When lithium strontium antimonide (Li4Sr3Sb4) (Immm) is calculated with r²SCAN+rVV10, the D(EF) with spin-orbit interaction is 0.12 per eV per atom. We ran HSE06 on interstitial Ga in chalcopyrite AgGaSe2 (I-42d) (remark: further charges may be stable) and found that its E(+/0) - E_VBM is 1.42 eV and its E_CBM - E(+/0) is 0.01 eV. When BeGeSb2 (I-42d) is calculated with PET-OMat-S (machine-learned potential), the GH is 32.85 GPa, the VRH Young's modulus is 81.39 GPa, the elastic stiffness coefficient c11 is 82.63 GPa, the elastic stiffness coefficient c12 is 38.49 GPa, the elastic stiffness coefficient c13 is 35.40 GPa and the elastic stiffness coefficient c33 is 83.68 GPa. When BiGaSeO6 (P-31c) (at 300 K) is calculated with r2SCAN, the lattice heat conductivity is 5.0 W/m·K, the lattice thermal conductivity without isotope scattering is 5.0 W/m·K, the lattice thermal conductivity at a crystallite size of 100 nm is 3.8 W/m·K, the thermal diffusivity of the lattice is 2.0 mm²/s, the isochoric heat capacity per unit volume is 2.57 MJ/(m³ K) and the heat-capacity-weighted anharmonic phonon linewidth as a percentage of frequency is 1.8.